Computed values

Formula	Space group	Case	Theory	Remark	Result
tetragonal SrNi4B4	P42/n	-	r²SCAN	-	resistivity times mean free path along worst axis 16.9 ×10⁻¹⁶ Ω m²
α-Sm2S3	Pnma	-	r²SCAN	4f moments left out	net magnetic moment 0.00 μB/atom
orthorhombic Cd3TeS2	Fdd2	cadmium vacancy defect (VCd), site 16b at 0.02 0.08 0.51, in the growth that favours it most	r2SCAN+rVV10 with HSE06 band edges	-	formation energy with Fermi level in mid gap 1.69 eV
BaMgMnS3	Cmcm	at 300 K	r²SCAN	-	median free path (heat carriers) 8.8 nm; median speed (heat carriers) 2.2 km/s; median lifetime (heat carriers) 4.0 ps
Ca3ZnMnO6	R-3c	-	r2SCAN+U	without LO-TO splitting	highest zone-center phonon frequency 667 cm-1
tetragonal WFe4Pt5	P4/mmm	-	r²SCAN	-	shear modulus 105 GPa; Young's modulus 273 GPa; Poisson ratio 0.30; density 16.2 g/cm³; hydrostatic bulk modulus 231 GPa; universal anisotropy index 0.68
monoclinic SrMgAu2Zn	C2	-	TM	-	theoretical band gap 0.00 eV
tetragonal La2NiIr4Ga3	P-4m2	-	r²SCAN	-	electrons per atom (filled shells, La 5d) 2.0; band centre from the Fermi level (filled shells, La 5d) -2.86 eV; electrons per atom (filled shells, La 4f) 0.2; band centre from the Fermi level (filled shells, La 4f) -1.93 eV; electrons per atom (filled shells, Ni 3d) 8.7; band centre from the Fermi level (filled shells, Ni 3d) -1.90 eV
Y2Ru4Ge2AsP	Amm2	-	vdW-DF	-	density of states within about 0.4 eV of the Fermi level 0.436 states/eV per atom
hexagonal Ni2Ge	P63/mmc	+2% biaxial strain in the (0001) plane	r²SCAN	-	volume 11.8 Å³/atom
tetragonal FeRhPt2	I4/mmm	-	r²SCAN	-	site moments (Fe) 3.44 μB; site moments (Rh) 0.99 μB; site moments (Pt) 0.44 μB
triclinic ordered SrZr0.75Ti0.25O3	P-1	oxygen vacancy defect (VO), site 2i at 0.44 0.49 0.26	r2SCAN with HSE06 band edges	further charges may be stable	unpaired electrons (charge +2) 0.00; unpaired electrons (charge +1) 1; unpaired electrons (charge 0) 0.00
SrYF5	C2/c	Hf on Y's site, in the growth that favours it most	r2SCAN with HSE06 band edges	-	formation energy with Fermi level at valence band top (charge +1) -7.05 eV; formation energy with Fermi level at valence band top (charge -1) 9.89 eV
SrTl3	-	(111)-oriented film, about 8 Å thick, with La for the outermost Sr	r²SCAN	doubtful: the k-mesh, or the interpolation on it, may be too coarse	density of states within about 0.2 eV of the Fermi level 0.653 states/eV per atom
Mg4HgS5	R3m	interstitial S	r2SCAN with HSE06 band edges	-	transition level above valence band (+2/0) 0.34 eV; transition level below conduction band (+2/0) 1.94 eV
P63/mmc Pt2Si3(0001) on a P-6c2 BaTiSi3O9(0001) substrate	-	-	r2SCAN+rVV10	-	shortest distance across 1.63 Å; interface dipole -1.05 eV